Computed values

[r2SCAN+U] fenaksite (KNaFeSi4O10), (01-1) surface plane, top layer O, then Fe, from the bulk band edges: E_vac − E_VBM = 4.21 eV
[r²SCAN] ZnFeIrO6 (P-31c), (10-12) surface plane, top layer O, then 2 O, O and FeIr, from the bulk band edges: E_vac − E_VBM = 6.79 eV
[HSE] β-Zn2V2O7, (110) surface plane, top layer O, then O and Zn, from the bulk band edges: E_vac − E_VBM = 8.30 eV
[r²SCAN] HfS2 (P21/m), (101) surface plane, top layer S, then S and Hf, from the bulk band edges: E_vac − E_VBM = 6.67 eV